{"compound": "alpha-iron(III) fluoride", "method": "HSE06", "conventional cell volume (hexagonal axes, Z = 6) [Å³]": 334.6}
{"compound": "MgLu3O", "space_group": "Pmmm", "method": "r²SCAN", "conventional cell volume (5 atoms) [Å³]": 106.3}
{"compound": "ZrMoGe", "space_group": "Pnma", "method": "r²SCAN", "conventional cell volume (12 atoms) [Å³]": 209.7}
{"compound": "HfTa5C3Ge3", "space_group": "P3m1, No. 156", "method": "r²SCAN", "conventional cell volume (Z = 1) [Å³]": 206.9, "volume per atom [Å³]": 17.24}
{"compound": "ZrPtSi2", "space_group": "Pmma, No. 51", "method": "r²SCAN", "conventional cell volume [Å³]": 132.8, "number of formula units Z": 2}
{"compound": "Ir4Rh5Ni", "space_group": "P4/mmm, No. 123", "method": "PBEsol", "conventional cell volume (10 atoms) [Å³]": 134.4, "volume per atom [Å³]": 13.44}
{"compound": "PbCdOF2", "space_group": "Cmcm, No. 63", "method": "r2SCAN+rVV10", "conventional cell volume [Å³]": 308.4, "number of atoms in the cell": 20, "volume per atom [Å³]": 15.42}
{"compound": "Ru2Rh", "space_group": "C2/c, No. 15", "method": "PET-OMat-S (machine-learned potential)", "conventional cell volume [Å³]": 166.1, "number of formula units Z": 4}
{"compound": "GaAl3P2As2", "space_group": "Amm2, No. 38", "method": "TM", "conventional cell volume [Å³]": 341.7, "number of atoms in the cell": 16, "volume per atom [Å³]": 21.35}
{"compound": "cubic Laves phase LuAl2", "method": "r²SCAN", "conventional cell volume (Z = 8) [Å³]": 457.7}
{"compound": "BaBeS4", "space_group": "P21/c", "method": "PET-MAD-S 1.6 (machine-learned potential)", "conventional cell volume [Å³]": 264.1, "number of formula units Z": 2}
{"compound": "Sr4Y3Sc5O16", "space_group": "Pm, No. 6", "method": "SevenNet-l3i5 (machine-learned potential)", "conventional cell volume [Å³]": 381.9, "number of atoms in the cell": 28}
{"compound": "strontium ferrate(VI) (SrFeO4)", "space_group": "I4_1/a, No. 88", "method": "r2SCAN+U", "conventional cell volume [Å³]": 330.0, "number of atoms in the cell": 24}
{"compound": "CaMgPt2Al2", "space_group": "P-3m1", "method": "PBEsol", "conventional cell volume (6 atoms) [Å³]": 111.4}
{"compound": "SrClBr", "space_group": "P4/nmm", "method": "PET-OMAD-S (machine-learned potential)", "conventional cell volume (Z = 2) [Å³]": 179.6}
{"compound": "cadmium oxide (CdO)", "space_group": "I4/m, No. 87", "method": "r²SCAN", "conventional cell volume (16 atoms) [Å³]": 309.0}
{"compound": "In4P2AsSb", "space_group": "P-42m, No. 111", "method": "PBEsol", "conventional cell volume (8 atoms) [Å³]": 226.3}
{"compound": "Zr3ZnN", "space_group": "Pm-3m, No. 221", "method": "revTPSS", "conventional cell volume [Å³]": 86.17, "number of atoms in the cell": 5}
{"compound": "Y3ScHfZrO10", "space_group": "Cm, No. 8", "method": "r²SCAN", "conventional cell volume [Å³]": 481.0, "number of formula units Z": 2}
{"compound": "Zr2HgAl", "space_group": "Cmmm", "method": "PBEsol", "conventional cell volume (Z = 2) [Å³]": 157.1}
{"compound": "Ag6Si", "space_group": "C2/m, No. 12", "method": "MACE-MPA-0 (machine-learned potential)", "conventional cell volume [Å³]": 243.8, "number of atoms in the cell": 14}
{"compound": "Rh4BiP3S4", "space_group": "R3, No. 146", "method": "HSE06", "conventional cell volume (hexagonal axes, 36 atoms) [Å³]": 576.1}
{"compound": "Ni3Pd2Sb6", "space_group": "P-3m1", "method": "r²SCAN", "conventional cell volume [Å³]": 213.9, "number of atoms in the cell": 11}
{"compound": "Cs2K3NaH4Br2", "space_group": "Amm2, No. 38", "method": "PET-MAD-S 1.6+D3(BJ) (machine-learned potential)", "conventional cell volume [Å³]": 761.4, "number of formula units Z": 2}
{"compound": "Ba2MnRuO6", "space_group": "I4/mmm, No. 139", "method": "r2SCAN+U", "conventional cell volume [Å³]": 259.6, "number of formula units Z": 2}
{"compound": "Sr2GeS4", "space_group": "P2_1, No. 4", "method": "r2SCAN+rVV10", "conventional cell volume [Å³]": 350.1, "number of formula units Z": 2, "volume per atom [Å³]": 25.01}
{"compound": "Zn2GeSe4", "space_group": "I-42m, No. 121", "method": "optB86b-vdW", "conventional cell volume [Å³]": 340.8, "number of formula units Z": 2}
{"compound": "hafnium silicate (HfSiO4)", "space_group": "P-3m1, No. 164", "method": "PBE", "conventional cell volume (Z = 2) [Å³]": 273.6}
{"compound": "Hg4TeSe2S", "space_group": "I-42m, No. 121", "method": "r2SCAN+rVV10", "conventional cell volume [Å³]": 470.9, "number of formula units Z": 2}
{"compound": "ZnAlON", "space_group": "P4_2/m, No. 84", "method": "r²SCAN", "conventional cell volume (Z = 4) [Å³]": 184.6}
{"compound": "Ge3P4", "space_group": "P31c", "method": "PET-MAD-S 1.6 (machine-learned potential)", "conventional cell volume [Å³]": 623.8, "number of formula units Z": 4}
{"compound": "CdHgZnSe3", "space_group": "Imm2", "method": "LDA", "conventional cell volume [Å³]": 308.5, "number of atoms in the cell": 12}